DFT results

[r²SCAN] Dy₃WO₆(BO₃) (P6₃), temperature: 300 K: frequency below which heat is carried in 100 nm grains (50%) = 55 cm-1, frequency below which heat is carried in 100 nm grains (90%) = 231 cm-1
[r²SCAN+U] AlVO3 (P21/m), at 300 K: frequency below which heat is carried in 100 nm grains (50%) = 159 cm-1, frequency below which heat is carried in 100 nm grains (90%) = 341 cm-1
[r²SCAN+rVV10] Au2InTe3 (Cc), at 300 K: frequency below which heat is carried in 100 nm grains (50%) = 18 cm-1, frequency below which heat is carried in 100 nm grains (90%) = 60 cm-1
[r²SCAN+rVV10] MgAl₂Te₄ (I-42m), temperature: 300 K: frequency below which heat is carried in 100 nm grains (50%) = 54 cm-1, frequency below which heat is carried in 100 nm grains (90%) = 91 cm-1
[r²SCAN] copper(II) tantalate (P-1), temperature: 600 K: frequency below which heat is carried in 100 nm grains (50%) = 78 cm-1, frequency below which heat is carried in 100 nm grains (90%) = 340 cm-1
[r²SCAN+U] Mg₃NiO₄ (Pm-3m), temperature: 600 K: frequency below which heat is carried in 100 nm grains (50%) = 179 cm-1, frequency below which heat is carried in 100 nm grains (90%) = 410 cm-1
[r²SCAN+U] Ba₂Co₂ClF₇ (P2₁/m), temperature: 300 K: frequency below which heat is carried in 100 nm grains (50%) = 49 cm-1, frequency below which heat is carried in 100 nm grains (90%) = 288 cm-1
[r²SCAN+rVV10] TaOBr₂Cl (C2/m), temperature: 600 K: frequency below which heat is carried in 100 nm grains (50%) = 148 cm-1, frequency below which heat is carried in 100 nm grains (90%) = 741 cm-1
[r²SCAN+rVV10] MgMn₃Te₄ (P-4m2), temperature: 300 K: frequency below which heat is carried in 100 nm grains (50%) = 39 cm-1, frequency below which heat is carried in 100 nm grains (90%) = 80 cm-1
[r²SCAN] orthorhombic samarium orthoaluminate, temperature: 600 K: frequency below which heat is carried in 100 nm grains (50%) = 101 cm-1, frequency below which heat is carried in 100 nm grains (90%) = 537 cm-1
[r²SCAN+rVV10] TaCl4 (C2/m), at 600 K: frequency below which heat is carried in 100 nm grains (50%) = 49 cm-1, frequency below which heat is carried in 100 nm grains (90%) = 141 cm-1
[r²SCAN] KZn₄Sb₃O₁₂ (R3), temperature: 300 K: frequency below which heat is carried in 100 nm grains (50%) = 58 cm-1, frequency below which heat is carried in 100 nm grains (90%) = 171 cm-1